NbRhGe (space group Pnma) / r²SCAN / shear modulus: 98.8 GPa / Young's modulus: 258 GPa / Poisson ratio: 0.31 / density: 9.66 g/cm³ / hydrostatic bulk modulus: 221 GPa / universal anisotropy index: 0.30
ordered In0.5Al0.5O (space group Pna21) / r2SCAN+rVV10 / shear modulus: 35 GPa / Young's modulus: 89 GPa
ScMgZr2N (space group P4/mmm) / r²SCAN / shear modulus: 82.9 GPa / Young's modulus: 202 GPa / Poisson ratio: 0.22 / density: 4.82 g/cm³ / hydrostatic bulk modulus: 120 GPa / universal anisotropy index: 0.04
LaYNi2Si2 (space group P-3m1) / r²SCAN / shear modulus: 39.2 GPa / Young's modulus: 104 GPa / Poisson ratio: 0.33 / density: 5.76 g/cm³ / hydrostatic bulk modulus: 102 GPa / universal anisotropy index: 0.17
ThAl3 (space group P63/mmc) / r²SCAN / shear modulus: 46.3 GPa / Young's modulus: 118 GPa / Poisson ratio: 0.28 / density: 6.12 g/cm³ / hydrostatic bulk modulus: 89.1 GPa / universal anisotropy index: 1.2 [expt.: density 6.14 g/cm³ (hexagonal, powder, experimental density; X-ray density is identical)]
Cs2Sc2ZrS6 (space group C2/m) / r2SCAN+rVV10 / shear modulus: 25.4 GPa / Young's modulus: 63.9 GPa / Poisson ratio: 0.26 / density: 3.55 g/cm³ / hydrostatic bulk modulus: 43.8 GPa / universal anisotropy index: 1.0
NaFeCr2O8 (space group C2/m) / r2SCAN+U / shear modulus: 29 GPa / Young's modulus: 70 GPa
LuMn6Sn6 (space group P6/mmm) / r²SCAN / shear modulus: 50 GPa / Young's modulus: 119 GPa
Ca2As2O7 (space group P-1) / r²SCAN / shear modulus: 46.7 GPa / Young's modulus: 120 GPa / Poisson ratio: 0.28 / density: 3.97 g/cm³ / hydrostatic bulk modulus: 87.1 GPa / universal anisotropy index: 0.95
Bi3Sb (space group R3m) / r2SCAN+rVV10 / shear modulus: 19 GPa / Young's modulus: 48 GPa
Y10Ge3Te3 (space group P-62m) / r²SCAN / shear modulus: 41.5 GPa / Young's modulus: 104 GPa / Poisson ratio: 0.25 / density: 5.92 g/cm³ / hydrostatic bulk modulus: 69.4 GPa / universal anisotropy index: 0.08
Y2Sc (space group Cm) / r²SCAN / shear modulus: 29.1 GPa / Young's modulus: 71.6 GPa / Poisson ratio: 0.23 / density: 4.01 g/cm³ / hydrostatic bulk modulus: 44.2 GPa / universal anisotropy index: 0.07
ordered Sn0.25Ge0.5Si0.25 (space group Pc) / r²SCAN / shear modulus: 49 GPa / Young's modulus: 118 GPa
U4RhGa12 (space group Im-3m) / r²SCAN / shear modulus: 73.3 GPa / Young's modulus: 176 GPa / Poisson ratio: 0.20 / density: 9.90 g/cm³ / hydrostatic bulk modulus: 99.1 GPa / universal anisotropy index: 0.04
Si13C12N (space group R3) / r²SCAN / shear modulus: 186 GPa / Young's modulus: 439 GPa
Cs2PBr5 (space group I4mm) / r²SCAN / shear modulus: 6 GPa / Young's modulus: 15 GPa